Computed values

r²SCAN with HSE06 band edges predicts that an aluminum vacancy in tetragonal InAlP2 [No. 122] has a number of singly occupied orbitals in the +3 charge state of 0.00, a number of singly occupied orbitals in the +1 charge state of 0.00, a number of singly occupied orbitals in the -1 charge state of 0.00, a number of singly occupied orbitals in the -2 charge state of 1 and a number of singly occupied orbitals in the -3 charge state of 0.00.